Simulation summary

crystal & symmetry & theory & remark & result \\
\hline
orthorhombic Cs2Ag2ZrTe4 & C222 & r2SCAN+rVV10 and r2SCAN & signs depend on the cell's orientation & e14 0.02 C m⁻²; e25 0.07 C m⁻²; e36 0.02 C m⁻² \\
tetragonal Mg3MnTe4 & P-4m2 & r2SCAN+rVV10 and PBEsol+U & signs depend on the cell's orientation & e15 -0.13 C m⁻²; e31 -0.12 C m⁻² \\
Ta2Co2GaSb & I-42d & DFT-r2SCAN & signs depend on the cell's orientation & e14 0.71 C m⁻²; e36 0.73 C m⁻² \\
Zr2Ni2InBi & I-42d & DFT-r2SCAN & signs depend on the cell's orientation & e14 0.24 C m⁻²; e36 0.24 C m⁻² \\
triclinic Ag3InF8 & P1 & PBEsol+U & signs depend on the cell's orientation & e21 0.01 C m⁻²; e22 -0.13 C m⁻²; e23 0.01 C m⁻²; e24 -0.03 C m⁻²; e25 0.05 C m⁻²; e26 0.00 C m⁻² \\
hexagonal La3MnFeS7 & P63 & r2SCAN and HSE06 & signs depend on the cell's orientation & e14 0.05 C m⁻²; e15 -0.20 C m⁻²; e31 -0.27 C m⁻²; e33 1.55 C m⁻² \\
tetragonal Li2SrGeS4 & I-42m & DFT-r2SCAN & signs depend on the cell's orientation & e14 -0.05 C m⁻²; e36 -0.46 C m⁻² \\
monoclinic TaIrSe4 & Cm & r2SCAN+rVV10 and r2SCAN & signs depend on the cell's orientation & e11 -0.03 C m⁻²; e12 -0.01 C m⁻²; e13 0.14 C m⁻²; e15 -0.03 C m⁻²; e24 0.36 C m⁻²; e26 -0.18 C m⁻² \\
tetragonal La2ZnTi2O8 & P-4m2 & DFT-r2SCAN & signs depend on the cell's orientation & e15 0.20 C m⁻²; e31 0.13 C m⁻² \\
orthorhombic SrPbGeO4 & P212121 & DFT-r2SCAN & signs depend on the cell's orientation & e14 0.24 C m⁻²; e25 0.11 C m⁻²; e36 0.37 C m⁻² \\
orthorhombic BaAg2GeS4 & I222 & DFT-r2SCAN & signs depend on the cell's orientation & e14 0.07 C m⁻²; e25 -0.16 C m⁻²; e36 0.06 C m⁻² \\
monoclinic CsMnP4O12 & P21 & r2SCAN+U and HSE06 & signs depend on the cell's orientation & e34 -0.12 C m⁻²; e36 -0.12 C m⁻² \\
BaInGaF6 & P3m1 & DFT-r2SCAN & signs depend on the cell's orientation & e15 -0.05 C m⁻²; e22 -0.95 C m⁻²; e31 0.91 C m⁻²; e33 1.55 C m⁻² \\